First-principles data

Li2SO4·H2O (P21) | r2SCAN | static relative permittivity: 5 [measured: static permittivity = 5.6 (298 K, component eps11)]
Re<sub>7</sub>U<sub>4</sub>Si<sub>6</sub> (Im-3m) | r2SCAN | U spin moment magnitude (with SOC): 0.51 μB | total spin moment (SOC included): 1.84 μB per formula unit
inverse Heusler Fe2CoSi (F-43m) | r2SCAN | shear modulus G: 111 GPa | E: 285 GPa
In<sub>5</sub>Pt<sub>2</sub>Mg<sub>4</sub> (P2/m) | r2SCAN (remark: metallic, and in good metals electrons carry most of the heat) | Pugh's ductility index (B/G): 2.38 | longitudinal acoustic velocity: 3.42 km s⁻¹ | speed of sound (transverse waves): 1.78 km s⁻¹ | average elastic wave velocity v<sub>m</sub>: 1.99 km s⁻¹ | Debye temperature T<sub>D</sub>: 215 K | κ<sub>ph</sub>,min: 0.51 W/mK
TiKCsS<sub>3</sub> (C2/c) | r2SCAN+rVV10 | K quadrupolar coupling magnitude: 1.96 MHz | highest nuclear quadrupole resonance frequency of potassium: 0.984 MHz | V<sub>zz</sub> at the Ti nucleus: -2.83 ×10²¹ V/m² | EFG asymmetry parameter η at the Ti site: 0.77 | Ti quadrupolar coupling magnitude: 16.9 MHz | highest nuclear quadrupole resonance frequency of titanium: 3.39 MHz
Ti2Pd2Pt5 (C2/m) | r2SCAN | worst-axis ρ<sub>0λ</sub>: 19.6 ×10⁻¹⁶ Ω m²
WNb<sub>2</sub>Ba<sub>4</sub>O<sub>12</sub> (R3m) | r2SCAN | u<sub>rms</sub>,∥c(Ba, 298 K): 0.086 Å | rms displacement of Ba perpendicular to c at 298 K: 0.083 Å | u<sub>rms</sub>,∥c(Nb, 298 K): 0.060 Å | rms displacement of Nb perpendicular to c at 298 K: 0.064 Å | u<sub>rms</sub>,∥c(W, 298 K): 0.058 Å | rms displacement of W perpendicular to c at 298 K: 0.068 Å
PdGeF6 (P-31c) | r2SCAN | Neel temperature: 9.5 K | MFA critical temperature T<sub>c</sub>: 13 K | Weiss temperature θ<sub>W</sub>: -11 K | magnon bandwidth W: 3.5 meV | maximum spin wave speed c<sub>max</sub>: 2.1 km s⁻¹ | slowest spin-wave velocity v<sub>sw</sub>: 1.0 km s⁻¹
InAgSe<sub>2</sub> (R3m) | r2SCAN+rVV10 | bulk modulus B: 50 GPa [measured: InAgSe2 (chalcopyrite, I-42d): bulk modulus = 42 GPa]
CdCa<sub>3</sub>Cl<sub>8</sub> (R-3m) | r2SCAN+rVV10 | distance to the convex hull: 31 meV/atom | cohesive energy per atom: 3.97 eV/atom | density ρ: 2.68 g/cm^3
GdInO<sub>3</sub>(10-10) grown on TiO<sub>2</sub>(110) (P4<sub>2</sub>/mnm) | r2SCAN+rVV10 | W<sub>sep</sub>: 1.43 J m-2 | closest atomic contact across the interface: 1.78 Å | interface dipole potential: -1.88 eV
TiFeCsSe<sub>3</sub> (P2<sub>1</sub>/m) | r2SCAN+rVV10 | volume magnetization μ<sub>0M</sub>: 0.22 T | DOS spin polarization at E<sub>F</sub>: -99 %
BiSrBa<sub>3</sub>O<sub>6</sub> (R-3) | r2SCAN shifted to the HSE06 gap | n<sub>⊥c</sub> (λ = 589 nm): 2.06 | refractive index for 589 nm light polarised parallel to the c-axis: 2.13
C<sub>10</sub>H<sub>10</sub>K<sub>2</sub>O<sub>8</sub>S<sub>2</sub> (P2<sub>1</sub>/c) | r2SCAN+rVV10 | mean Bader basin volume V<sub>Bader</sub> of K: 19.1 Å^3 | mean Bader basin volume V<sub>Bader</sub> of H: 4.5 Å^3 | mean Bader basin volume V<sub>Bader</sub> of C: 11.2 Å^3 | mean Bader basin volume V<sub>Bader</sub> of O: 17.7 Å^3 | mean Bader basin volume V<sub>Bader</sub> of S: 5.1 Å^3
MnMg<sub>7</sub> (P-6m2) | r2SCAN + spin-orbit coupling | anisotropy field: 0.15 T | dimensionless magnetic hardness (κ): 0.51 | upper limit of the energy product: 17 kJ/m³ | spin-only saturation magnetization μ₀M_s: 0.29 T
TbKS<sub>2</sub> (R-3m), absolute temperature 600 K | r2SCAN+rVV10 | cubic-to-harmonic force ratio in percent at classical thermal displacements: 28 | percentage share of four-phonon interactions in the scattering of heat-conducting phonons: 13 | wave-like tunneling share of κ<sub>L</sub> in percent: 4
(H3O)2GeF6·2H2O (P21/c) | r2SCAN+rVV10 | mean Bader charge on germanium atoms: 2.80 e | mean Bader charge on oxygen atoms: -1.23 e | mean Bader charge on hydrogen atoms: 0.67 e | mean Bader charge on fluorine atoms: -0.75 e
Cs2KSn2F7 (C2/m) | r2SCAN | NN Sn–F separation: 2.05 Å | NN Cs–F separation: 2.84 Å | NN K–F separation: 2.95 Å
CaCoN (P42/mmc) | r2SCAN | magnetic moment: 0.0 μ_B/atom
SnAg<sub>2</sub>TlBr<sub>8</sub> (P-1) | r2SCAN+rVV10 | electron DOS effective mass: 3.7 m0 | electron effective density of states (Nc) at room temperature: 1.8e+20 cm⁻³ | CB1–CB2 separation within the CBM spin channel: 1.32 eV | effective mass of holes: 7.1 m0 | hole density-of-states effective mass: 9.1 m0 | valence band effective density of states N<sub>v</sub> at room temperature: 6.9e+20 cm⁻³
MoAl<sub>6</sub>Sr<sub>4</sub>O<sub>16</sub> (I-4m2) | r2SCAN (remark: has imaginary modes) | high-frequency dielectric constant: 2.65 | optical index n: 1.63 | optical anisotropy Δn: 0.007 | sub-bandgap reflectance: 0.057 | α<sub>e</sub>: 35.9 Å³ per formula unit | highest LO frequency of the IR-active modes: 986 cm-1
AlSr<sub>3</sub>Sb<sub>3</sub> (Cmce), antimony-site oxygen (O<sub>Sb</sub>), at (0, 0.21, 0.39), Wyckoff 8f | HSE06 | trap level E<sub>t</sub> − E<sub>v</sub> (+1/-1): 0.89 eV | trap depth E<sub>c</sub> − E<sub>t</sub> (+1/-1): 0.13 eV
In<sub>2</sub>Mg<sub>7</sub> (P-31m) | r2SCAN | calculated electronic band gap: 0.0 eV
InGa5Sb3BiAs2 (Pm) | r2SCAN | cell volume per atom: 28 Å³ per atom